DFT results

crystal	symmetry	theory	result
Ga2B	P-1	r²SCAN	unit cell volume 1156 Å³; number of atoms in the cell 72
La2MgZn6	P-3m1	r²SCAN	unit cell volume 185.0 Å³; number of atoms in the cell 9
Hf₂ZnCdN₄	P3m1, No. 156	r²SCAN+rVV10	unit cell volume (8 atoms) 101.8 Å³
GaTa₂Hf₂C₃	P6₃/mmc, No. 194	r²SCAN	unit cell volume (16 atoms) 213.8 Å³
La₄As₃P	Pm3̄m, No. 221	GGA-PBEsol	unit cell volume 224.5 Å³; number of formula units Z 1
AgLaOSe	I4₁md, No. 109	GGA-PBEsol	unit cell volume (Z = 4) 312.8 Å³
NbW2Mo	Imm2	GGA-PBE	unit cell volume (8 atoms) 131.4 Å³
ZrAg₂P₂	P3̄m1, No. 164	r²SCAN	unit cell volume 92.38 Å³; number of atoms in the cell 5; volume per atom 18.48 Å³
Rb2Zn3PuF12	R-3m	r²SCAN	unit cell volume (hexagonal axes, 54 atoms) 799.7 Å³; volume per atom 14.81 Å³
BiGaInAg	F4̄3m, No. 216	r²SCAN	unit cell volume 382.2 Å³; number of atoms in the cell 16
TaHfO₄	R3̄m, No. 166	SevenNet-l3i5 (machine-learned potential)	unit cell volume (hexagonal axes, Z = 3) 192.5 Å³; volume per atom 10.69 Å³
Mg₃Te₂Cl₂	I2₁3, No. 199	r²SCAN	unit cell volume (Z = 4) 710.0 Å³